CsNbMoO6 (space group Ima2) was studied in r2SCAN with independent particles and HSE06's gap, where its electronic permittivity by independent particles equals 4.59, its Abbe number equals 18.0, its spread of the onset of absorption between polarisations equals 0.14 eV and its absorption coefficient at 589 nm equals 0.00 per μm.